Calculated properties

DFT-PBEsol run on SrCu3Ge2 [C2/m] finished: volume of the conventional unit cell (24 atoms) = 413.6 Å³